Computed values

Within PBEsol, Sc3Zn4Si2 [P-62m] is found to have a B0 of 105 GPa.